| formula | symmetry | system | method | reflectance R at λ = 589 nm [%] | optical constant n at 589 nm | k (589 nm) | optical constant n at 193 nm | k (193 nm) |
|---|---|---|---|---|---|---|---|---|
| tungsten ditelluride | Cmce, #64 | - | rev-vdW-DF2 | 53.40 | 3.153 | 3.134 | 1.842 | 2.136 |
| Ru₂BiO₆ | P3̄1m, #162 | +2% biaxial strain in the (0001) plane | r2SCAN meta-GGA | 17.76 | 2.235 | 0.636 | 1.978 | 1.752 |
| Au3Al | I4/mmm | on the lattice of Pd3Al | DFT (PBEsol) | 61.61 | 1.497 | 3.060 | 1.675 | 1.389 |
| niobium disulfide | P6̄m2, #187 | - | rev-vdW-DF2 | 27.50 | 3.184 | 0.244 | 1.747 | 2.137 |